Formula & Symmetry & Case & Functional & Remark & Result \\
\hline
ScTi2InC & P4/mmm & - & r²SCAN+SOC & - & volume 16.2 Å^3/atom \\
Ge6SSe3Te2 & P3m1 & - & TPSS & - & calculated E_g^dir 0.664 eV \\
InSbS & C2/m & F_S & r²SCAN+rVV10 with HSE06 band edges & further charges may be stable & ZPL energy for hole capture by the -1 charge state 0.86 eV; lattice relaxation energy for hole capture by the -1 charge state 0.75 eV \\
PtRh5Te12 & C2/m & - & r²SCAN+rVV10 & - & mean Bader charge on platinum atoms -0.48 e; mean Bader charge on rhodium atoms -0.21 e; mean Bader charge on tellurium atoms 0.13 e \\
Cu3BiS4 & I-42m & - & AM05 & - & electronic DOS in a window of about ±0.4 eV centered on the Fermi energy 0.580 states/eV per atom \\
ordered CdTe0.75S0.25 & Pmn21 & Te_i & r²SCAN+rVV10 with HSE06 band edges & - & unpaired electron count at charge +2 0.00; unpaired electron count at charge +1 1; unpaired electron count at charge 0 0.00 \\
RbScVCl6 & P-31c & - & r²SCAN+U+rVV10 & - & magnetic moment at the V site 2.49 Bohr magnetons \\
gallium tantalate & C2/m & (111) surface, O termination above TaO and Ga & r2SCAN meta-GGA & - & outward relaxation of surface O atoms relative to the slab center -0.02 angstrom \\
calcium orthostannate & Imma & Li_Ca, 4e site, x = 0, y = 0.25, z = 0.61, in the growth limit that most favours the defect & r²SCAN with HSE06 band edges & further charges may be stable & ΔE_f(q = +1) with the Fermi energy at the VBM 2.06 eV; ΔE_f(q = 0) with the Fermi energy at the VBM 1.75 eV; ΔE_f(q = -1) with the Fermi energy at the VBM 2.86 eV \\
La2Ac4O6Te3 & Fmmm & (113) surface & r²SCAN+rVV10 & - & surface energy γ 0.91 J/m^2 \\
GaAl2P2Sb & Imm2 & Se_Sb, substitution level 1/5 & GGA-PBEsol & - & energy of substitution -0.58 eV \\
Sr2IrPdN2 & Pmmm & - & GGA-PBEsol & - & frequency of the lowest Γ-point optical mode (negative values denote imaginary frequencies) 67.74 cm^-1; total EPC strength λ 0.101; average distance an electron travels between collisions at room temperature 31.61 nm \\
Ca2LaN2 & R-3m & - & r²SCAN+rVV10 & - & E_form -1.17 eV/atom \\
P4/nmm PbClF(001) on P4/nmm BaHfN2(001) & - & - & r²SCAN+rVV10 & - & work of separation W_sep 0.509 J/m^2; minimum interfacial distance 3.18 angstrom; interface dipole potential 1.51 eV \\
LaCe3Sm2N6 & C2/m & - & HSE06 hybrid DFT & 4f moments left out & maximum absolute local magnetic moment on Ce (atomic-sphere integration) 0.79 Bohr magnetons \\
K3B6O10Br & R3m & 300 K & r2SCAN meta-GGA & - & κ_lat 2.4 W/m·K; lattice contribution to thermal conductivity in the isotopically pure limit 2.4 W/m·K; phonon thermal conductivity for a grain size of 100 nm 2.0 W/m·K; lattice heat diffusivity 1.3 mm²/s; heat capacity at constant volume (C_v) 1.85 MJ/(m³ K); anharmonic phonon line width in % of frequency (heat-capacity-weighted average) 2.2 \\
P4/mmm TiAl(110) on Fm-3m VN(100) & - & - & r²SCAN+rVV10 & - & work of separation W_sep 3.28 J/m^2; minimum interfacial distance 1.98 angstrom; Φ(TiAl) − Φ(VN) 0.265 eV \\
NiCo2Te6 & P-31m & - & r²SCAN+rVV10 & - & imaginary part of the dielectric constant due to interband transitions at 3 eV 9.8; imaginary part of the dielectric constant due to interband transitions at 5 eV 6.8 \\
AgAuGa2S4 & I-4 & superlattice, 1/1 stacking & GGA-PBEsol & - & E_form -0.45 eV/atom \\
PrZn2Al2 & I4/mmm & - & r2SCAN meta-GGA & - & critical temperature T_c (Coulomb pseudopotential μ* = 0.10, 4f moments excluded) 0.00 K; critical temperature T_c (Coulomb pseudopotential μ* = 0.16, 4f moments excluded) 0.00 K \\
MgAuF5 & P-1 & - & r2SCAN meta-GGA & - & Fröhlich α (electrons) 7.48; Fröhlich electron-phonon coupling parameter for holes 6.66; average LO phonon energy 53 meV \\
SrMnCl5 & C2/c & - & r²SCAN+U+rVV10 shifted to the HSE06 gap & - & calculated offset of the absorption onset above the band gap 0.07 eV; absorption threshold for vertical transitions at α = 10 μm⁻¹ 2.94 eV; coefficient of direct absorption for 589 nm light 0.00 per μm; ideal solar cell efficiency η (thickness L = 0.5 μm, direct absorption) 13.1 % \\
V3Zn3Al & P63/m & - & r2SCAN meta-GGA & The state that began with all its spins parallel has moments of quite other sizes, and lies 35 meV per spin above this order in r2SCAN, which is far less than in the model. So its spins don't follow the model, and none of these values can be relied on & mean local plus induced spin moment per V atom 1.45 Bohr magnetons \\
Nb3Si2 & P4/mbm & +0.8% biaxial strain parallel to (100) & WC & - & electronic DOS in a window of about ±0.2 eV centered on the Fermi energy 0.693 states/eV per atom \\
Ba2InSbSe5 & Cmc21 & - & vdW-DF-cx & - & E_form -1.22 eV/atom \\
Ca2MnV2O8·2H2O & P-1 & - & HSE06 hybrid DFT & - & maximum absolute local magnetic moment on Mn (atomic-sphere integration) 4.19 Bohr magnetons \\
CaMo6Se8 & R-3 & - & r2SCAN meta-GGA & - & electronic density of states at the Fermi level N(E_F) 0.55 per eV per atom \\
CaNb2O4 & Pbcm & - & r2SCAN meta-GGA & - & wavenumber of the most intense infrared band 636 cm^-1; intensity of the strongest IR band 613 km/mol; total infrared absorption intensity 3251 km/mol; highest longitudinal-optic (LO) polar mode frequency 716 cm^-1 \\
CeTa4O12 & I4/mmm & - & r2SCAN meta-GGA & - & electron effective mass 14.00 m0 \\
HfSe1.875S1.125 & P21/m & disordered solid solution & HSE06 hybrid DFT & - & calculated energy band gap 1.39 eV \\
rubidium hexafluorobismuthate & R-3 & (11-20) surface, film thickness 11.7 Å & HSE06 hybrid DFT & - & calculated E_g^dir 5.370 eV \\
C3H11ClNOP & P-1 & - & r²SCAN+rVV10 & - & Pugh's ductility index (B/G) 2.69; v_l 4.14 km/s; shear wave velocity 2.06 km/s; average elastic wave velocity v_m 2.31 km/s; θ_D 324 K; glass limit of κ_lat 1.0 W/m·K \\